Zr2OSe3 (space group P21/m, no. 11) by r2SCAN+rVV10 -> mass density 5.52 g cm⁻³, energy relative to competing phases 24 meV per atom, atomisation energy per atom 5.92 eV atom⁻¹
Al3CdSb5 (space group P2/c, no. 13) by r2SCAN+rVV10 -> mass density 4.80 g cm⁻³, energy relative to competing phases 50 meV per atom, atomisation energy per atom 3.08 eV atom⁻¹, density of states at the Fermi energy 0.03 per eV per atom